Calculated properties

A Ta-on-Mg substitution in orthorhombic MgO₃Si perovskite (1/8 substitution) was studied in TM (remark: doubtful: the moment doesn't fit the electron count, so bands are partly filled on this k-mesh), where its theoretical largest Eg near the Fermi energy equals 5.088 eV and its theoretical HOMO-LUMO energy gap ΔEHL equals 0.000 eV. When undoped MgO3Si (enstatite, Pbca) is measured, the band gap is 8.8 eV (300 K, normal-incidence specular reflectance).